NbN/1.4 nm HfO2/0.8 nm SiO2 gate stack with 1 Sc in the cap plane, 3 N in the oxygen plane, 4 W in the contact plane and 4 C in the second plane / PBE / work of separation W_sep: 7.18 J m-2
FeRbSe2 (C2/c) / r2SCAN+rVV10 / mh* along the heaviest direction: 4.72 m_e / energy separation to the next band at the valence band maximum: 0.37 eV / minimum CB to CB+1 separation ΔE_min around the CBM: 0.03 eV / minimum splitting between the top two valence bands near the VBM: 0.25 eV
Cr2OBr2 (Fddd) / r2SCAN+rVV10 / formation energy: -1.32 eV per atom
PtRb2C2 (P-3m1) / SevenNet-l3i5+D3(BJ) (machine-learned potential) / formation energy: -0.06 eV per atom
IrRuLa2(001) surface (I4/mmm) / r2SCAN+rVV10 / work function Φ: 2.52 eV
Tl2SeCl4 (P4/mmm) / DD-RSH-CAM with spin-orbit coupling / theoretical electronic band gap: 3.79 eV
fcc Ni / optB88-vdW / B0: 199 GPa; vs lab value: bulk modulus 186 GPa (fcc)
Ag3YO (P4/nmm) / r2SCAN / D_calc: 7.81 g/cm3 / ΔE vs. competing phases: 47 meV/atom / cohesive energy (E_coh): 4.43 eV per atom / N(EF): 0.23 per eV per atom
BiPd2La2Sb (P3m1) / r2SCAN / D_calc: 8.74 g/cm3 / ΔE vs. competing phases: 34 meV/atom / cohesive energy (E_coh): 4.63 eV per atom / N(EF): 0.084 per eV per atom
VWS4 (C2/m), ultrathin sheet, 3-layer / PBE+D3(BJ) / cleavage energy Ecl: 0.62 J m-2
CdCaC2O6 (R-3) / PBE / theoretical electronic band gap: 3.44 eV
HfGeTe3 (C2/m) / r2SCAN+rVV10 / net magnetic moment μ: 0.00 Bohr magnetons per atom